With r2SCAN+D3(BJ), we obtain for Au2Br3Cl in Pm (at 2 GPa) (remark: without LO-TO splitting) a top zone-centre optical mode of 242 cm⁻¹.

Calculations on SrPdZnGa2 in I-4m2 with DFT (PBEsol) (remark: without LO-TO splitting) yield a top zone-centre optical mode of 197 cm⁻¹.

Calculations on NiAs-type ScTe in P6_3/mmc (-1% uniaxial strain along [1-100]) with hybrid DFT (HSE06) (remark: without LO-TO splitting) yield a top zone-centre optical mode of 219 cm⁻¹.

With EAM (force field), we obtain for Pt3CuAl2 in P3m1 (remark: doubtful: it relaxed to a cell whose proportions differ from the given one's by over 8%; without LO-TO splitting) a top zone-centre optical mode of 271 cm⁻¹.

Calculations on L21 TiFe2Ge (on the lattice of TiFe2Si) with BEEF-vdW (remark: without LO-TO splitting) yield a top zone-centre optical mode of 317 cm⁻¹.

With MACE-MPA-0 (machine-learned potential), we obtain for Ru8Ga in I4/mmm (remark: without LO-TO splitting) a top zone-centre optical mode of 198 cm⁻¹.

Calculations on CuPSe in Pnma with DFT (PBEsol) (remark: without LO-TO splitting) yield a top zone-centre optical mode of 416 cm⁻¹.

Calculations on Sr2ZnBiN in P2_1/m with r2SCAN+rVV10 (remark: without LO-TO splitting) yield a top zone-centre optical mode of 617 cm⁻¹.

Calculations on kesterite Ag2ZnGeS4 in I-4 (on the lattice of Ag2ZnSiS4) with DFT (PBEsol) (remark: without LO-TO splitting) yield a top zone-centre optical mode of 382 cm⁻¹.

Calculations on Mg3Pb3Se5Te in P3m1 with DFT (PBEsol) (remark: without LO-TO splitting) yield a top zone-centre optical mode of 282 cm⁻¹.

With hybrid DFT (HSE06), we obtain for Rb2MgCl2Br2 in I4/mmm (remark: without LO-TO splitting) a top zone-centre optical mode of 235 cm⁻¹.

With DFT (r2SCAN), we obtain for AgCu2InF8 in I-4 (remark: has imaginary modes; without LO-TO splitting) a top zone-centre optical mode of 529 cm⁻¹.

Calculations on ZrPd2Zn3 in P4mm with MACE-MPA-0 (machine-learned potential) (remark: without LO-TO splitting) yield a top zone-centre optical mode of 161 cm⁻¹.

With DFT (r2SCAN), we obtain for Yb2Sn in P6_3/mmc (remark: without LO-TO splitting) a top zone-centre optical mode of 138 cm⁻¹.

With PET-MAD-S 1.6 (machine-learned potential), we obtain for Ga3Al3Sb5As in P3m1 (remark: without LO-TO splitting) a top zone-centre optical mode of 338 cm⁻¹.

Calculations on PTeS in C2/m with DFT (PBEsol) (remark: without LO-TO splitting) yield a top zone-centre optical mode of 478 cm⁻¹.

With r2SCAN+D3(BJ), we obtain for Hf2PtSe6 in P-3m1 (on the lattice of Hf2PtS6) (remark: without LO-TO splitting) a top zone-centre optical mode of 256 cm⁻¹.

With DFT (r2SCAN), we obtain for NaSi2N3 in Cmc2_1 (remark: without LO-TO splitting) a top zone-centre optical mode of 1120 cm⁻¹.

Calculations on NbZn2 in P6/mmm with DFT (PBEsol) (remark: without LO-TO splitting) yield a top zone-centre optical mode of 267 cm⁻¹.

Calculations on In2Al5As6Sb in R3m (-2.25% biaxial strain in the (0001) plane) with MACE-MPA-0+D3(BJ) (machine-learned potential) (remark: without LO-TO splitting) yield a top zone-centre optical mode of 366 cm⁻¹.

Calculations on NaGdTi2O6 in Cmcm with DFT (r2SCAN) (remark: without LO-TO splitting) yield a top zone-centre optical mode of 832 cm⁻¹.

Calculations on Na2BaMn(PO4)2 in P-3m1 with r2SCAN+U (remark: has imaginary modes; without LO-TO splitting) yield a top zone-centre optical mode of 1116 cm⁻¹.

Calculations on ZrRhAu in I4mm with MACE-MPA-0 (machine-learned potential) (remark: without LO-TO splitting) yield a top zone-centre optical mode of 158 cm⁻¹.

With PET-OMat-S (machine-learned potential), we obtain for LiCu2InTiSe4 in P-42m (remark: without LO-TO splitting) a top zone-centre optical mode of 337 cm⁻¹.

With DFT (r2SCAN), we obtain for YZrF6 in Fm-3m (remark: without LO-TO splitting) a top zone-centre optical mode of 530 cm⁻¹.

Calculations on CaCdBr2 in R-3m with DFT (LDA) (remark: without LO-TO splitting) yield a top zone-centre optical mode of 260 cm⁻¹.

With DFT (r2SCAN), we obtain for SnSi2S6 in C2/c (remark: without LO-TO splitting) a top zone-centre optical mode of 572 cm⁻¹.

With r2SCAN+rVV10, we obtain for Ag2HgSnSe3S in Cm (remark: has imaginary modes; without LO-TO splitting) a top zone-centre optical mode of 323 cm⁻¹.

Calculations on Ca12Be17O29 in F-43m with DFT (r2SCAN) (remark: without LO-TO splitting) yield a top zone-centre optical mode of 1050 cm⁻¹.

With DFT (PBEsol), we obtain for Rb2PdHg2Cl8 in C2/m (remark: without LO-TO splitting) a top zone-centre optical mode of 341 cm⁻¹.

With MACE-MPA-0 (machine-learned potential), we obtain for Al4Se3S2 in C2/m (on the lattice of In4Se3S2) (remark: without LO-TO splitting) a top zone-centre optical mode of 299 cm⁻¹.

With DFT (r2SCAN), we obtain for BaZnF4 in Cmc2_1 (remark: without LO-TO splitting) a top zone-centre optical mode of 485 cm⁻¹.